DFT results

Compound; Symmetry; System; Method; Remark; Computed optical band gap [eV]; measured
Tl₂SnS₃; C2/m, No. 12; geometry optimized at the r²SCAN+rVV10 level; r2SCAN+rVV10 with independent particles and HSE06's gap, where absorption reaches 1 per μm; by direct transitions alone, 0.27 eV above the indirect gap; 1.67; band gap = 1.44 eV (indirect)